We ran PBEsol, for the best-conducting or the mean polarisation on CaMgPb2 [#225] (wavelength: 555, thickness: 10) (remark: above a zero of ε1 at 2.71 eV that is too damped to count) and found that its energy of the first plasmon for the polarisation of highest conductivity or averaged over polarisations is 11.91 eV.
We ran PBEsol, for the best-conducting or the mean polarisation on BaGe5 [P6/mmm] (wavelength: 800, thickness: 10) and found that its energy of the first plasmon for the polarisation of highest conductivity or averaged over polarisations is 12.66 eV.
When NdRu2Ir2B4 [#81] (wavelength: 633, thickness: 10) is calculated with r2SCAN+rVV10, for the best-conducting or the mean polarisation (remark: above a zero of ε1 at 0.62 eV that is too damped to count), the energy of the first plasmon for the polarisation of highest conductivity or averaged over polarisations is 19.55 eV.
When Ta2CTe2 [P-3m1] is calculated with r2SCAN+rVV10, for the best-conducting or the mean polarisation, the energy of the first plasmon for the polarisation of highest conductivity or averaged over polarisations is 20.26 eV.
When Au5Ga4Sb3 [#166] is calculated with r2SCAN+rVV10, for the best-conducting or the mean polarisation, the energy of the first plasmon for the polarisation of highest conductivity or averaged over polarisations is 13.40 eV.
When ZrTaN2 [#194] is calculated with r2SCAN, for the best-conducting or the mean polarisation, the energy of the first plasmon for the polarisation of highest conductivity or averaged over polarisations is 16.48 eV.
We ran PBEsol, for the best-conducting or the mean polarisation on CaTl2In [#123] (wavelength: 633, thickness: 10) and found that its energy of the first plasmon for the polarisation of highest conductivity or averaged over polarisations is 10.31 eV.
When MgIn2Te [#123] is calculated with r2SCAN+rVV10, for the best-conducting or the mean polarisation, the energy of the first plasmon for the polarisation of highest conductivity or averaged over polarisations is 13.08 eV.
We ran r2SCAN+rVV10, for the best-conducting or the mean polarisation on moncheite (PtTe2) and found that its energy of the first plasmon for the polarisation of highest conductivity or averaged over polarisations is 19.28 eV.
When NaSc4Se5 [Immm] is calculated with r2SCAN+rVV10, for the best-conducting or the mean polarisation (remark: above a zero of ε1 at 1.68 eV that is too damped to count), the energy of the first plasmon for the polarisation of highest conductivity or averaged over polarisations is 18.10 eV.
When Zr2InC MAX phase (wavelength: 633, thickness: 10) is calculated with PBE, for the best-conducting or the mean polarisation, the energy of the first plasmon for the polarisation of highest conductivity or averaged over polarisations is 14.90 eV.
When Dy2Sc3S6 [#15] is calculated with r2SCAN, for the best-conducting or the mean polarisation, the energy of the first plasmon for the polarisation of highest conductivity or averaged over polarisations is 2.07 eV.
When LiSb2Te [#164] is calculated with r2SCAN, for the best-conducting or the mean polarisation, the energy of the first plasmon for the polarisation of highest conductivity or averaged over polarisations is 4.94 eV.
When Pd2Te [#225] is calculated with r2SCAN, for the best-conducting or the mean polarisation, the energy of the first plasmon for the polarisation of highest conductivity or averaged over polarisations is 15.32 eV.
We ran PBE, for the best-conducting or the mean polarisation on Ta2BS2 [#164] (wavelength: 633, thickness: 10) and found that its energy of the first plasmon for the polarisation of highest conductivity or averaged over polarisations is 20.52 eV.
When L12 NbZn3 is calculated with r2SCAN, for the best-conducting or the mean polarisation, the energy of the first plasmon for the polarisation of highest conductivity or averaged over polarisations is 15.06 eV.
When BaNbN2 [#129] is calculated with r2SCAN+rVV10, for the best-conducting or the mean polarisation, the energy of the first plasmon for the polarisation of highest conductivity or averaged over polarisations is 12.58 eV.
When SrCaInN [#59] is calculated with r2SCAN+rVV10, for the best-conducting or the mean polarisation (remark: above a zero of ε1 at 0.39 eV that is too damped to count), the energy of the first plasmon for the polarisation of highest conductivity or averaged over polarisations is 10.73 eV.
When Ca2PdSiI [#160] (wavelength: 633, thickness: 10) is calculated with r2SCAN, for the best-conducting or the mean polarisation, the energy of the first plasmon for the polarisation of highest conductivity or averaged over polarisations is 14.22 eV and the threshold energy for interband transitions to give ε″ = 1 (most conductive or averaged polarisation) is 0.54 eV.
When BaPtP [#198] (wavelength: 532, thickness: 10) is calculated with PBEsol, for the best-conducting or the mean polarisation (remark: above a zero of ε1 at 0.24 eV that is too damped to count), the energy of the first plasmon for the polarisation of highest conductivity or averaged over polarisations is 12.07 eV.
When Li3MgPt2Ge2 [P-4m2] is calculated with r2SCAN, for the best-conducting or the mean polarisation, the energy of the first plasmon for the polarisation of highest conductivity or averaged over polarisations is 2.55 eV.
We ran r2SCAN, for the best-conducting or the mean polarisation on LiMg2In3 [#51] and found that its energy of the first plasmon for the polarisation of highest conductivity or averaged over polarisations is 11.62 eV.
When ScTc3C [Pm-3m] (wavelength: 633, thickness: 10) is calculated with PBEsol, for the best-conducting or the mean polarisation (remark: above a zero of ε1 at 1.52 eV that is too damped to count), the energy of the first plasmon for the polarisation of highest conductivity or averaged over polarisations is 11.77 eV.
When SrInSn2 [#123] is calculated with r2SCAN, for the best-conducting or the mean polarisation, the energy of the first plasmon for the polarisation of highest conductivity or averaged over polarisations is 12.43 eV.